We ran HSE06 hybrid DFT on Ca8Sn15GeO40 (Cm) and found that its unit cell volume is 1797 Å³, its number of formula units Z is 2 and its volume per atom is 14.04 Å³. When SrSnHgO2Br2 (Cm, #8) is calculated with GGA-PBEsol, the volume of the unit cell is 311.7 Å³ and the number of formula units Z is 2. When CsBi2VO6 (Cc, #9) is calculated with r2SCAN+rVV10, the cell volume (Z = 4) is 702.4 Å³. We ran PET-OMat-S (machine-learned potential) on CuCrO2 (C2/m) (remark: doubtful) and found that its unit cell volume (Z = 2) is 91.82 Å³. When C49 zirconium disilicide is calculated with PET-MAD (a learned potential that was trained on r2SCAN), at its own relaxed structure and not DFT's, the volume of the conventional unit cell (12 atoms) is 200.9 Å³. When Co4GeP3 (P21/m, #11) is calculated with r2SCAN meta-GGA, the unit cell volume (16 atoms) is 185.9 Å³ and the volume per atom is 11.62 Å³. When RhIn2 (Fm-3m) is calculated with GGA-PBE, the unit cell volume is 261.0 Å³ and the number of formula units Z is 4. We ran r2SCAN+rVV10 on Al2SnAs2 (R3m) and found that its cell volume V (hexagonal axes) is 748.8 Å³ and its number of formula units Z is 6.